Calculated properties

NbCuGe (space group P4/nmm) by r²SCAN -> mean imaginary part of the interband dielectric function from 800 to 2500 nm 41
NiRhAs4 (space group P2_1/c) by r²SCAN -> mean imaginary part of the interband dielectric function from 800 to 2500 nm 27
Pd3PtGa (space group Pnma) by r²SCAN -> mean imaginary part of the interband dielectric function from 800 to 2500 nm 54
Sc4Ru2PtSn (space group R-3m) by r²SCAN -> mean imaginary part of the interband dielectric function from 800 to 2500 nm 52
NiCu (space group P-3m1) by r²SCAN -> mean imaginary part of the interband dielectric function from 800 to 2500 nm 49
CaCoGa4 (space group Pmma) by r²SCAN -> mean imaginary part of the interband dielectric function from 800 to 2500 nm 22
Rh2IrSe6 (space group C2/m) by r²SCAN -> mean imaginary part of the interband dielectric function from 800 to 2500 nm 17
BiNiTe (space group Pmn2_1) by r²SCAN -> mean imaginary part of the interband dielectric function from 800 to 2500 nm 32
V3Al (space group P4/mmm) by r²SCAN -> mean imaginary part of the interband dielectric function from 800 to 2500 nm 33
MgZrIr (space group Pnma) by r²SCAN -> mean imaginary part of the interband dielectric function from 800 to 2500 nm 26
TlPdTeO6 (space group P-31c) by r²SCAN -> mean imaginary part of the interband dielectric function from 800 to 2500 nm 7.4